SrSn3S4 (Pm, monoclinic) by r2SCAN+rVV10 and r2SCAN → elastic stiffness constant C44 20.4 GPa, elastic stiffness constant C55 19.2 GPa, elastic stiffness constant C66 46.4 GPa, elastic stiffness constant C15 3.9 GPa, elastic stiffness constant C25 -1.3 GPa, elastic stiffness constant C35 6.8 GPa
As2TeSe2 (R-3m, rhombohedral) by r2SCAN+rVV10 → ab-plane effective electron mass 0.083 m_e, m_e* along c 0.15 m_e
YMoN3 (P2_1/m, monoclinic), hole-type charge carriers by r2SCAN with spin–orbit coupling → thermoelectric power (TEP) at 600 K with doping of 1e+18 per cubic centimetre 724 μV K⁻¹, thermoelectric power (TEP) at 600 K with doping of 1e+19 per cubic centimetre 526 μV K⁻¹, thermoelectric power (TEP) at 600 K with doping of 1e+20 per cubic centimetre 330 μV K⁻¹, thermoelectric power (TEP) at 600 K with doping of 1e+21 per cubic centimetre 153 μV K⁻¹
Zr2CoIrAs2 (Pm, monoclinic), 193Ir Mössbauer spectrum by r²SCAN → average Mössbauer isomer shift (IS) referenced to iridium metal 0.33 mm/s
CsNaY3(O2)F9 (P1) by r2SCAN+rVV10 → formation energy -3.77 eV/atom
Mg3MoN4 (Pmn2_1, orthorhombic), N-on-Mo antisite defect, chemical potentials set by the host's decomposition products by r2SCAN with HSE06 band edges → defect formation energy ΔH_D,q (q = +3, E_F = E_V) 3.72 eV, defect formation energy ΔH_D,q (q = +2, E_F = E_V) 4.81 eV, defect formation energy ΔH_D,q (q = 0, E_F = E_V) 7.92 eV, defect formation energy ΔH_D,q (q = -1, E_F = E_V) 10.46 eV
Ba2PdIn7 (P-4m2) by r²SCAN → ρ 6.85 g cm⁻³
Zr2Fe2Ir2GaAl (P-4m2) by r²SCAN → V_zz at the Fe nucleus -6.75 ×10²¹ V/m², electric field gradient asymmetry η at the iron nucleus 0.18, V_zz at the Ga nucleus 0.87 ×10²¹ V/m², electric field gradient asymmetry η at the gallium nucleus 0.00, absolute value of eQV_zz/h at the gallium nucleus 3.60 MHz, max. NQR freq. (Ga) 1.80 MHz
Y2Se3 (Fddd, orthorhombic) by r2SCAN+rVV10 → vibrational free energy F_vib at T = 50 K 26 meV per atom, vibrational free energy F_vib at T = 100 K 21 meV per atom, vibrational free energy F_vib at T = 200 K -1 meV per atom, vibrational free energy F_vib at T = 298 K -34 meV per atom, vibrational free energy F_vib at T = 600 K -180 meV per atom, vibrational free energy F_vib at T = 1000 K -433 meV per atom
MoZnInF6 (P312, trigonal), neutral F vacancy, 27-atom supercell by GGA-PBEsol (remark: doubtful) → net magnetic moment of the simulation cell (spin only) 10 μ_B
LaCuSnS3 (Pnma, orthorhombic) by r²SCAN → V_zz at the La nucleus -3.23 ×10²¹ V/m², electric field gradient asymmetry η at the lanthanum nucleus 0.67, absolute value of eQV_zz/h at the lanthanum nucleus 16.1 MHz, max. NQR freq. (La) 3.29 MHz, V_zz at the Cu nucleus 2.37 ×10²¹ V/m², electric field gradient asymmetry η at the copper nucleus 0.46
Sc3Ru3BP2 (P-62m, hexagonal) by GGA-PBEsol → phonon-limited electrical resistivity at room temperature in the lowest-resistivity direction 14.63 μΩ·cm, ratio of the largest to the smallest principal resistivity 9.06, resistivity due to phonon scattering at 77 K, calculated with Ziman's formula 3.66 μΩ·cm, phonon-limited TCR at room temperature 0.404 % per K, Drude scattering time τ at room temperature 18.0 fs, plasma frequency (PBEsol) 2.75 eV
(10-10)-oriented Os3Ir surface (P6_3/mmc, hexagonal) by r²SCAN → surface energy 3.40 J/m²
CuIrTaO6 (P4_2nm, tetragonal) by r²SCAN → mean atomic volume 10.9 Å3/atom
NaMn(SCN)3·3H2O (P-3) by r2SCAN+rVV10 → energy above the hull (EAH) 151 meV per atom, crystal binding energy relative to isolated atoms 4.30 eV/atom, ρ 1.93 g cm⁻³
In2Ge (Fm-3m) by GGA-PBEsol → lowest Γ-point phonon frequency excluding acoustic modes (imaginary reported as negative) 100.2 cm-1
Ca3Ga2Si4 (C2/m, monoclinic) by r²SCAN → mean Bader charge on calcium atoms 1.36 e, mean Bader charge on gallium atoms -0.49 e, mean Bader charge on silicon atoms -0.77 e
CoPdCu2N (P4/mmm), -4.5% biaxial strain in the (001) plane, other dimensions held by PET-OMat-S (machine-learned potential) → lowest Γ-point phonon frequency excluding acoustic modes (imaginary reported as negative) 146.2 cm-1
KInSbH (R3m) by r2SCAN+rVV10 shifted to the HSE06 gap → long-wavelength index of refraction 2.74, high-frequency dielectric constant ε_∞ 7.53, RI at 589 nm 3.12, long-wavelength birefringence 0.537, 589 nm birefringence 0.720, optical absorption edge at 1 μm⁻¹ (direct transitions only) 1.56 eV
KLa2NbO6 (C2/m, monoclinic), (001) in-plane biaxial strain of -2% by r²SCAN → lowest Γ-point phonon frequency excluding acoustic modes (imaginary reported as negative) 99.43 cm-1
Au2AgIn (I4/mmm) by PET-OMat-S (machine-learned potential) (remark: without LO-TO splitting) → ω_max(Γ) 127 cm-1
GdPd2Ge2 (I4/mmm, tetragonal) by r²SCAN → formation energy -0.82 eV/atom
Fm-3m Au(110)/I4/mmm Nd2O2Te(103) interface by r2SCAN+rVV10 (remark: this method failed a lab check: work of separation) → separation work 1.24 J/m²
Sr4Mn3O8Cl2 (I4/mmm, tetragonal) by r2SCAN+U+rVV10 → vibrational free energy F_vib at T = 50 K 54 meV per atom, vibrational free energy F_vib at T = 100 K 52 meV per atom, vibrational free energy F_vib at T = 200 K 41 meV per atom, vibrational free energy F_vib at T = 298 K 22 meV per atom, vibrational free energy F_vib at T = 600 K -77 meV per atom, vibrational free energy F_vib at T = 1000 K -265 meV per atom